Calculated properties

Q: What does r²SCAN give for tetragonal silicon disulfide (#122) (anion: S)?
A: The energy of hydrolysis to H2S is -1.23 eV per H₂O.